{"compound": "Y2ZnNi3", "space_group": "R-3m", "method": "PET-OMat-S (machine-learned potential)", "isotropic shear modulus μ (Hill approximation) [GPa]": 36.50, "VRH Young's modulus [GPa]": 97.81, "single-crystal elastic constant C11 [GPa]": 168.0, "single-crystal elastic constant C12 [GPa]": 55.71, "single-crystal elastic constant C13 [GPa]": 76.44, "single-crystal elastic constant C33 [GPa]": 162.6}
{"compound": "Au1 Cu1 In4", "space_group": "No. 123", "method": "PET-OMAD-S (machine-learned potential)", "isotropic shear modulus μ (Hill approximation) [GPa]": 21.52, "VRH Young's modulus [GPa]": 58.22, "highest Γ-point phonon frequency of the simulation cell [cm^-1]": 164.7, "ΔE_mix vs. Fm-3m AuIn2 and Fm-3m CuIn2 [meV/atom]": 5.075, "Hill-averaged Poisson ratio": 0.352, "vL (polycrystal) [km s⁻¹]": 3.219}
{"compound": "Co4 Ga1 Hf3", "space_group": "No. 123", "method": "PET-OMat-S (machine-learned potential)", "isotropic shear modulus μ (Hill approximation) [GPa]": 65.20, "VRH Young's modulus [GPa]": 170.2, "single-crystal elastic constant C11 [GPa]": 227.7, "single-crystal elastic constant C12 [GPa]": 96.70, "single-crystal elastic constant C13 [GPa]": 107.5, "single-crystal elastic constant C33 [GPa]": 235.6}
{"compound": "CrPd5Cu2", "space_group": "I4/mmm", "method": "MACE-MPA-0 (machine-learned potential)", "remark": "not the ground state", "isotropic shear modulus μ (Hill approximation) [GPa]": 53.87, "VRH Young's modulus [GPa]": 143.8, "single-crystal elastic constant C11 [GPa]": 195.2, "single-crystal elastic constant C12 [GPa]": 105.8, "single-crystal elastic constant C13 [GPa]": 132.8, "single-crystal elastic constant C33 [GPa]": 170.0}
{"compound": "Ga1 Ir7", "space_group": "No. 225", "method": "PET-OMat-S (machine-learned potential)", "isotropic shear modulus μ (Hill approximation) [GPa]": 164.1, "VRH Young's modulus [GPa]": 418.2, "single-crystal elastic constant C11 [GPa]": 463.9, "single-crystal elastic constant C12 [GPa]": 231.9, "single-crystal elastic constant C44 [GPa]": 207.0, "Hill-averaged Poisson ratio": 0.275}
{"compound": "Al4 Ga1 P4 Sb1", "space_group": "No. 160", "method": "PET-OMat-S (machine-learned potential)", "isotropic shear modulus μ (Hill approximation) [GPa]": 40.05, "VRH Young's modulus [GPa]": 101.0, "single-crystal elastic constant C11 [GPa]": 125.2, "single-crystal elastic constant C12 [GPa]": 44.01, "single-crystal elastic constant C13 [GPa]": 36.83, "single-crystal elastic constant C33 [GPa]": 149.6}
{"compound": "Pt1 Sr2 Zn1", "space_group": "No. 38", "method": "PET-OMAD-S (machine-learned potential)", "isotropic shear modulus μ (Hill approximation) [GPa]": 19.80, "VRH Young's modulus [GPa]": 50.60, "Hill-averaged Poisson ratio": 0.277, "vL (polycrystal) [km s⁻¹]": 3.120, "vt (polycrystal) [km s⁻¹]": 1.731, "elastic-constant Debye temperature TD [K]": 190.5}
{"compound": "Bi1 Se1 Te1", "space_group": "No. 12", "method": "GGA-PBEsol", "isotropic shear modulus μ (Hill approximation) [GPa]": 11.36, "VRH Young's modulus [GPa]": 30.46, "Hill-averaged Poisson ratio": 0.341, "vL (polycrystal) [km s⁻¹]": 2.465, "vt (polycrystal) [km s⁻¹]": 1.212, "elastic-constant Debye temperature TD [K]": 130.8}
{"compound": "As2 In5 P1 Sb2", "space_group": "No. 44", "method": "GGA-PBEsol", "isotropic shear modulus μ (Hill approximation) [GPa]": 24.60, "VRH Young's modulus [GPa]": 63.61, "Hill-averaged Poisson ratio": 0.293, "empirically estimated Vickers hardness [GPa]": 3.714, "vL (polycrystal) [km s⁻¹]": 3.899, "vt (polycrystal) [km s⁻¹]": 2.109}
{"compound": "Sc2Cu4Al3Ga3", "space_group": "P6/mmm", "system": "1 + 1 superlattice", "method": "PET-OMAD-S (machine-learned potential)", "isotropic shear modulus μ (Hill approximation) [GPa]": 61.50, "VRH Young's modulus [GPa]": 153.1, "single-crystal elastic constant C11 [GPa]": 171.4, "single-crystal elastic constant C12 [GPa]": 60.33, "single-crystal elastic constant C13 [GPa]": 52.08, "single-crystal elastic constant C33 [GPa]": 234.4}
{"compound": "Al8 Ni1 Zr2", "space_group": "No. 123", "method": "MACE-MPA-0 (machine-learned potential)", "isotropic shear modulus μ (Hill approximation) [GPa]": 75.24, "VRH Young's modulus [GPa]": 185.5, "single-crystal elastic constant C11 [GPa]": 205.1, "single-crystal elastic constant C12 [GPa]": 63.28, "single-crystal elastic constant C13 [GPa]": 74.55, "single-crystal elastic constant C33 [GPa]": 205.9}
{"compound": "As3 Sc6 Se2 Te1", "space_group": "No. 12", "method": "PET-MAD-S 1.6 (machine-learned potential)", "isotropic shear modulus μ (Hill approximation) [GPa]": 49.83, "VRH Young's modulus [GPa]": 123.1, "highest Γ-point phonon frequency of the simulation cell [cm^-1]": 269.3, "ΔE_mix vs. R-3m Sc2AsSe and R-3m Sc2AsTe [meV/atom]": 10.74, "Hill-averaged Poisson ratio": 0.235, "vL (polycrystal) [km s⁻¹]": 5.330}